Simulation summary

We ran PBE+D3(BJ) on As2 Br2 Pt1 Ta1 in Pm, #6 and found that its cell volume is 133.9 Å³, its number of formula units Z is 1 and its volume per atom is 22.32 Å³. When ytterbium cobalt germanide (YbCo2Ge2) in I4/mmm, #139 is calculated with rev-vdW-DF2, the unit-cell volume (10 atoms) is 158.1 Å³. When Ag2HgSiS3Se in Cm is calculated with DFT-r2SCAN, the cell volume V (16 atoms) is 369.9 Å³. When Fe2 Mn1 Ni6 O16 Si3 in R3m, #160 is calculated with DFT-HSE06, the unit cell volume (hexagonal axes, 84 atoms) is 816.5 Å³. When hafnium titanium nitride (HfTi2N3) in Immm, #71 is calculated with DFT-PBEsol, the cell volume V (Z = 2) is 120.8 Å³ and the volume per atom is 10.07 Å³. When Ti2CSb in P63/mmc is calculated with DFT-HSE06, the conventional cell volume is 117.1 Å³ and the number of atoms in the cell is 8. When potassium tantalum niobium oxide (K2TaNbO6) in Cm, #8 is calculated with DFT-r2SCAN, the cell volume is 257.0 Å³, the number of atoms in the cell is 20 and the volume per atom is 12.85 Å³. When tantalum niobium carbide (Ta4NbC4) in I4/m, #87 is calculated with DFT-PBEsol, the cell volume is 215.3 Å³, the number of atoms in the cell is 18 and the volume per atom is 11.96 Å³. We ran r2SCAN+rVV10 on PbAuInO5 in P212121 and found that its volume of the conventional unit cell is 441.0 Å³, its number of atoms in the cell is 32 and its volume per atom is 13.78 Å³. When hafnium titanium oxide (HfTiO4) in P2/c, #13 is calculated with SevenNet-l3i5 (machine-learned potential), the unit cell volume is 155.4 Å³ and the number of atoms in the cell is 12. We ran LAK on the Ca-Cu compound CaCu in Pm-3m, #221 and found that its unit cell volume (2 atoms) is 46.34 Å³. When Ta2MoC3 in I4/mmm is calculated with DFT-PBE, the conventional cell volume is 131.7 Å³ and the number of atoms in the cell is 12. When H2 Lu1 O2 S2 Y1 in Pm, #6 is calculated with SCAN, the volume of the conventional unit cell is 119.1 Å³ and the number of formula units Z is 1. When Sc2TiPt9 in P4/mmm is calculated with DFT-r2SCAN, the unit cell volume (12 atoms) is 186.0 Å³. When cesium cobalt oxide (Cs2CoO3) in Cmce, #64 is calculated with DFT-r2SCAN, the unit cell volume is 1038 Å³ and the number of formula units Z is 8. We ran DFT-r2SCAN on cesium sodium aluminum fluoride (Cs2NaAl3F12) in R-3m, #166 and found that its cell volume (hexagonal axes) is 778.7 Å³ and its number of formula units Z is 3. We ran DFT-r2SCAN on ScAuGe in F-43m and found that its conventional cell volume (Z = 4) is 242.3 Å³. We ran MACE-MPA-0 (machine-learned potential) on zirconium hafnium oxide (ZrHf3O8) in Pmmm, #47 and found that its unit cell volume is 154.6 Å³ and its number of formula units Z is 1. When CdCuSb in F-43m is calculated with HSE12+SOC, the conventional cell volume is 253.4 Å³ and the number of formula units Z is 4. When cubic perovskite PbSnO3 is calculated with DFT (LDA), the conventional cell volume is 67.15 Å³, the number of atoms in the cell is 5 and the volume per atom is 13.43 Å³. When Na1 O6 Sb1 Te1 in Imma, #74 is calculated with DFT-r2SCAN, the volume of the conventional unit cell is 524.9 Å³ and the number of formula units Z is 4. We ran MACE-MPA-0 (machine-learned potential) on the Fe-Mn-Ni compound FeMnNi2 in F-43m, #216 (remark: not the ground state) and found that its cell volume (16 atoms) is 184.2 Å³. When the W-Rh compound WRh7 in Fm-3m, #225 is calculated with DFT-r2SCAN, the unit cell volume is 445.1 Å³ and the number of formula units Z is 4. We ran DFT-r2SCAN on the Ba-Ag-In compound BaAgIn in Pnma, #62 and found that its conventional cell volume is 357.0 Å³ and its number of atoms in the cell is 12.